Computed values

When the Au₄Pd₂Sr(100) surface in I4/mmm, #139 (film thickness 7.0 Å) is calculated with PBEsol, the work function is 4.60 eV.
When the MnNb₈(631) surface in I4/mmm, #139 is calculated with r²SCAN, the work function is 3.80 eV.
When the PtBaGe₃(001) surface in I4mm, #107 (top layer Ba, then Ge) is calculated with r²SCAN, the work function is 2.06 eV.
We ran r²SCAN on the (201) surface of SrRhZn3 in P4/nmm and found that its work function is 3.41 eV.
When the MoNb₂Hf(331) surface in Fm-3m, #225 is calculated with r²SCAN, the work function is 3.93 eV.
We ran r²SCAN on the NbTa₂CN₂(11-20) surface in P3m1, #156 (film thickness 7.4 Å) and found that its work function is 4.44 eV.
When the AlIn₂(001) surface in C2/c, #15 (film thickness 6.7 Å) is calculated with MGGAC, the work function is 4.24 eV.
We ran r²SCAN on the IrRuSr₂O₆(10-11) surface in R-3, #148 (top layer half a plane of Ru, then O) and found that its work function is 3.82 eV.
When the (101) surface of Rh2BeAl in P4/mmm is calculated with r²SCAN, the work function is 4.49 eV.
We ran r²SCAN on the Au₅V(110) surface in Cmmm, #65 (top layer Au, then V) and found that its work function is 4.67 eV.
When the In₅IrSr(112) surface in P4/mmm, #123 is calculated with r²SCAN, the work function is 3.69 eV.
When the Nb₂TaB₄(001) surface in Immm, #71 (top layer Nb, then B) is calculated with r²SCAN, the work function is 3.96 eV.
When the (110) surface of V6SiSb in Pm-3 (ending in V over V and 2 V) is calculated with r²SCAN, the work function is 3.74 eV.
We ran r²SCAN on the Al₂₃Ni₆Y₄(20-1) surface in C2/m, #12 (top layer Al, then Al and Al) and found that its work function is 4.19 eV.
We ran r²SCAN on the (101) surface of HfRh4Zn2Ga in P4/mmm (ending in Rh over Rh and HfGa) and found that its work function is 4.44 eV.
When the Sn₆S₅(010) surface in C2/m, #12 is calculated with r²SCAN+rVV10, the work function is 3.86 eV.
We ran r²SCAN on the (001) surface of HfTi2Mn in Immm (ending in Ti over HfMn) and found that its work function is 2.83 eV.
We ran r²SCAN on the V₃Mn₃Ag₂O₁₂(001) surface in C2/c, #15 (top layer O, then O and MnVO) and found that its work function is 5.14 eV.
We ran r²SCAN on the GaIr₂CaSi(100) surface in P4/nmm, #129 (film thickness 6.2 Å) and found that its work function is 4.28 eV.
When the LiGe(11-1) surface in P2/m, #10 is calculated with r²SCAN, the work function is 3.71 eV.
When the Rh₃Ni₂La(10-10) surface in P6/mmm, #191 (top layer Ni, then 2 Rh) is calculated with r²SCAN, the work function is 5.23 eV.
We ran r²SCAN on the Ga₃Ti₂Zr₃(10-10) surface in P6₃/mcm, #193 (top layer Zr, then Ti) and found that its work function is 3.30 eV.
When the InHfPt₂(110) surface in Fm-3m, #225 is calculated with PBEsol, the work function is 4.37 eV.
When the Co₆Zr₂C(311) surface in Fm-3m, #225 is calculated with r²SCAN, the work function is 3.83 eV.
When the VMn₂S₄(001) surface in C2/m, #12 (film thickness 10.4 Å) is calculated with vdW-DF-cx, the work function is 4.88 eV.
When the Ir₃TmB₂(0001) surface in P6/mmm, #191 (top layer TmB₂, then 3 Ir) is calculated with r²SCAN, the work function is 3.10 eV.
When the Cu₂ScSi₂(103) surface in I4/mmm, #139 is calculated with r²SCAN, the work function is 4.51 eV.
When the Zr₅Sb₃P(0001) surface in P6₃/mcm, #193 (top layer half a plane of Zr₂P, then Zr₃Sb₃) is calculated with r²SCAN, the work function is 3.41 eV.
We ran r²SCAN on the MnWB(100) surface in Fmmm, #69 and found that its work function is 5.01 eV.
When the ScYGe₂(010) surface in Pmc2₁, #26 (film thickness 5.6 Å) is calculated with HSE12, the work function is 3.35 eV.
We ran BLYP on a (100) film of W5Mo4 (about 9 Å thick, with Ta for the outermost W) and found that its work function is 3.20 eV.
We ran r²SCAN on the RuTi₄(10-10) surface in R-3m, #166 (film thickness 6.4 Å) and found that its work function is 3.47 eV.